DFT results

crystal, space group, case, method, remark, result, experimental value
aluminium arsenate, No. 141, -, DFT-LDA, -, ⟨ε∞⟩ 3.735; static refractive index n(0) averaged over directions 1.933; ne − no 0.188, "AlAsO4 (trigonal, P3121): refractive index 1.596 (at 589.6 nm)"
zirconium molybdate, No. 31, -0.8% biaxial strain parallel to (001), r2SCAN+D3(BJ)-ATM, -, ⟨ε∞⟩ 3.484; static refractive index n(0) averaged over directions 1.867, -
sodium lanthanum sulfide, No. 166, -, DFT (PBEsol), -, ⟨ε∞⟩ 5.351; static refractive index n(0) averaged over directions 2.313; ne − no -0.294, -
LuZnPO, R-3m, -1.6% uniaxial strain along [1-100], r2SCAN meta-GGA, doubtful, ⟨ε∞⟩ 7.786; static refractive index n(0) averaged over directions 2.790, -
InBiS4, P2/c, -, AK13, doubtful, ⟨ε∞⟩ 10.03; static refractive index n(0) averaged over directions 3.167, -
GeHfO7SiSn, No. 1, uniaxially strained by -1.2% along [001], AK13, -, ⟨ε∞⟩ 3.701; static refractive index n(0) averaged over directions 1.924, -
copper aluminum telluride, No. 122, -, r2SCAN meta-GGA, -, ⟨ε∞⟩ 8.575; static refractive index n(0) averaged over directions 2.928, refractive index 3.3 (chalcopyrite)
BiF6Rb3, No. 146, -, r2SCAN meta-GGA, -, ⟨ε∞⟩ 2.150; static refractive index n(0) averaged over directions 1.466; ne − no -0.015, -
SnSi5C6, R3, -, DFT (PBEsol), -, ⟨ε∞⟩ 7.638; static refractive index n(0) averaged over directions 2.764, -
ORb6Te2, No. 225, cell parameters taken from Cs6OTe2, DFT (PBEsol), doubtful, ⟨ε∞⟩ 4.334; static refractive index n(0) averaged over directions 2.082, -
Au2BaS4Sn, No. 23, -, DFT (PBEsol), doubtful, ⟨ε∞⟩ 7.531; static refractive index n(0) averaged over directions 2.744, -
AlAsOZn, No. 29, -, r2SCAN meta-GGA, doubtful, ⟨ε∞⟩ 7.425; static refractive index n(0) averaged over directions 2.725, -
ordered Cs0.4Li0.6H, No. 12, -, r2SCAN+D4, -, ⟨ε∞⟩ 3.191; static refractive index n(0) averaged over directions 1.786, -
KLiMoSe4, No. 82, -, r2SCAN meta-GGA, -, ⟨ε∞⟩ 3.825; static refractive index n(0) averaged over directions 1.956, -
Ba2FHI2, No. 115, cell parameters taken from Ba2HFBr2, DFT-LDA, -, ⟨ε∞⟩ 4.665; static refractive index n(0) averaged over directions 2.160; ne − no 0.000, -
Ba2Li2S5Zr, No. 12, "+1% biaxial strain in (001), no Poisson relaxation", DFT (PBEsol), doubtful, ⟨ε∞⟩ 6.164; static refractive index n(0) averaged over directions 2.483, -